DFT (r2SCAN) gives orthorhombic Mg₆NiPd₅ (Cmmm) a shear modulus of 36.0 GPa, a Young's modulus of 96.8 GPa, a Poisson ratio of 0.34, a density of 6.63 g/cm³, a hydrostatic bulk modulus of 103 GPa and a universal anisotropy index of 3.6. hybrid DFT (HSE06) gives monoclinic C₁₃H₉CdNO₄ (C2/c) a calculated band gap of 4.62 eV. DFT (r2SCAN) gives a (110)-oriented surface of auricupride (Cu₃Au) (top layer half a layer of Cu, then CuAu) a work function of 4.60 eV. r2SCAN with HSE06 band edges gives As on Ga's site in CuPt-ordered GaAlAs2 (R3m) an emission width at 300 K (hole capture at charge 0) of 0.21 eV. HSE06+D3 predicts that orthorhombic SbNS₂Cl₆ (Immm) has a longest distance from S to its first shell of neighbours of 1.475 Å. DFT (r2SCAN) predicts that monoclinic SiPN₃ (P2₁) (T = 600 K) has a lattice thermal conductivity of 44 W/(m K), an isotopically pure lattice thermal conductivity of 44 W/(m K), a lattice thermal conductivity in 100 nm grains of 21 W/(m K), a lattice thermal diffusivity of 15 mm²/s, an isochoric heat capacity of 2.99 MJ/(m³ K) and a heat capacity weighted anharmonic linewidth percent of frequency of 0.85. PET-OMat-S (machine-learned potential) predicts that trigonal dimolybdenum nitride (P-31m) has a lowest optical phonon at the zone centre (negative if imaginary) of 118.9 cm⁻¹. r2SCAN+rVV10 predicts that MoSeS (P-3m1) has a rms displacement at 298 K (Mo, c) of 0.077 Å, a rms displacement at 298 K (Mo, perpendicular to c) of 0.060 Å, a rms displacement at 298 K (Se, c) of 0.081 Å, a rms displacement at 298 K (Se, perpendicular to c) of 0.071 Å, a rms displacement at 298 K (S, c) of 0.081 Å and a rms displacement at 298 K (S, perpendicular to c) of 0.074 Å. DFT (r2SCAN) predicts that hexagonal CaRh₃Si₂ (P6/mmm) has a bulk modulus of 166 GPa. hybrid DFT (HSE06) gives monoclinic Sr₅PbO₆ (C2/m) a calculated band gap of 4.18 eV. N12 predicts that monoclinic Li₂AlRhO₄ (P2/m) has a calculated smallest direct gap of 1.616 eV. r2SCAN+rVV10 gives the (01-12) surface of Sn5Te6 (R-3m) (ending in Sn over Te, Te, Te, Sn, Sn and Sn) a surface energy of 0.42 J/m2. DFT (PBEsol) predicts that a (101) surface slab of Mg₄GaSn (approx. thickness: 11 Å, orientation: {111} (parent cubic basis), substitution: Li for outermost Mg) (remark: doubtful) has a density of states within about 0.2 eV of the Fermi level of 0.515 states/eV per atom. r2SCAN+U gives Ca2Mn2Si3O12 (I41/acd) a mean Bader basin volume (Ca) of 10.7 Å³, a mean Bader basin volume (Mn) of 6.7 Å³, a mean Bader basin volume (Si) of 2.9 Å³ and a mean Bader basin volume (O) of 13.5 Å³. r2SCAN+rVV10, without spin-orbit coupling, over all directions predicts that hexagonal Ac₃AuSiSe₇ (P6₃) has an electron effective mass of 0.77 m_e. DFT (PBEsol) gives trigonal BeSnSSe (P3m1) a formation energy of -0.51 eV/atom. DFT (PBEsol) gives orthorhombic GaAl₄N₅ (Immm) (+3% strain applied along the [010] axis) a lowest optical phonon at the zone centre (negative if imaginary) of 176.4 cm⁻¹, a mean lattice thermal conductivity at 300 K of 22.40 W/(m K) and a mean lattice thermal conductivity at 300 K with a single isotope of each element of 22.50 W/(m K). DFT (r2SCAN) gives Zr2Ir3Si5 (Ibam) a volume of 15.7 Å³/atom. DFT (r2SCAN) predicts that monoclinic HfZrTiNi₂Pd₂As₄ (Pm) has a quadrupole coupling size (Zr) of 23.6 MHz, a highest NQR line (Zr) of 6.45 MHz, a field gradient Vzz (Ti) of -0.89 ×10²¹ V/m², a field gradient's asymmetry (Ti) of 0.91, a quadrupole coupling size (Ti) of 5.30 MHz and a highest NQR line (Ti) of 1.03 MHz. DFT-LDA gives Sn at the Ga position (site 2 of 2) in tetragonal Sr₅Ga₂Bi (I4/mcm) (dopant: Sn, 12.5%) a density of states within about 0.4 eV of the Fermi level of 0.782 states/eV per atom. r2SCAN+rVV10 gives triclinic C₁₃H₁₀ClNO (P-1) an electron mass (at 10° from the normal to the bc plane) of 2.9 m_e, an electron mass (at 14° from [011]) of 11 m_e and an electron mass (at 18° from [1−11]) of 22 m_e. r2SCAN+U gives triclinic Li₄Mn₃Fe(BO₃)₄ (P1) an electron effective mass of 0.76 m_e. DFT (r2SCAN) predicts that Na2LiRhO4 (P2/m) has a magnetic moment of 0.00 μB/atom. hybrid DFT (HSE06) gives cubic TiNbV₄ (F-43m) (using the TiNbCr₄ cell parameters) a lowest optical phonon at the zone centre (negative if imaginary) of 164.9 cm⁻¹. vdW-DF3-opt1 gives tetragonal Be₂SnSiP₄ (I-4) ((001) biaxial strain, ε = +1%) a calculated smallest direct gap of 1.241 eV. r2SCAN+SOC predicts that holes in InAsTe3 (P21/m) (remark: The undoped crystal's own electrons and holes change the coefficient by 10 μV/K or more up to 10²⁰ per cm³ at 300 K, up to 10²¹ at 600 K and up to 10²¹ at 900 K, and the second set's often at heavier doping and lower temperature too. Those values, of which some even have their sign reversed, hang on the overlap, and on giving electrons and holes the same relaxation time. r2SCAN can close a real gap. HSE06 gives these bands a gap of 0.09 eV) has a Seebeck coefficient at 300 K (doping 1e+18 per cm³) of 15 μV/K, a Seebeck coefficient at 300 K (doping 1e+19 per cm³) of 35 μV/K, a Seebeck coefficient at 300 K (doping 1e+20 per cm³) of 118 μV/K and a Seebeck coefficient at 300 K (doping 1e+21 per cm³) of 67 μV/K. DFT (r2SCAN) gives orthorhombic NbCoNiRu (Pmmm) a shear modulus of 112 GPa, a Young's modulus of 287 GPa, a Poisson ratio of 0.29, a density of 9.94 g/cm³, a hydrostatic bulk modulus of 224 GPa and a universal anisotropy index of 0.83. PET-OMat-S (machine-learned potential) gives CaLuCo2Ge2 (C2/m) a volume of 18.3 Å³/atom. r2SCAN+rVV10 predicts that tetragonal Ba₄Zr₃O₁₀ (I4/mmm) has a formation energy of -3.58 eV/atom. DFT (r2SCAN) gives cubic V₆GaSi (Pm-3) a permittivity at 633 nm (ε1) of 0.28 and a permittivity at 633 nm (ε2) of 30. r2SCAN with HSE06 band edges predicts that Mn at the Zn position in monoclinic SrZn₂(AsO₄)₂ (P2₁/c) (at (0.43, 0.07, 0.72) on a 4e lattice site) (remark: further charges may be stable) has a transition level above valence band (+2/+1) of 1.06 eV, a transition level below conduction band (+2/+1) of 4.01 eV, a transition level above valence band (+1/-1) of 3.41 eV and a transition level below conduction band (+1/-1) of 1.66 eV. diffusion Monte Carlo on cohesion (with LDA's fixed nodes) gives trigonal BaSr₂MgSi₂O₈ (P-3m1) a cohesive energy by diffusion Monte Carlo of 6.04 eV per atom.